DFT results

formula	symmetry	theory	result
Ba2PO3N	Pnma	r2SCAN	heat capacity at 50 K and constant volume 39.2 J/(mol K); heat capacity at 100 K and constant volume 74.9 J/(mol K); heat capacity at 200 K and constant volume 109.2 J/(mol K); heat capacity at 298 K and constant volume 129.5 J/(mol K); heat capacity at 600 K and constant volume 157.5 J/(mol K); heat capacity at 1000 K and constant volume 168.0 J/(mol K)
BaS₄Sb₂	#14	r2SCAN+rVV10	vibrational entropy at 50 K 39.9 J/(mol K); vibrational entropy at 100 K 100.8 J/(mol K); vibrational entropy at 200 K 194.6 J/(mol K); vibrational entropy at 298 K 257.6 J/(mol K); vibrational entropy at 600 K 375.2 J/(mol K); vibrational entropy at 1000 K 463.4 J/(mol K)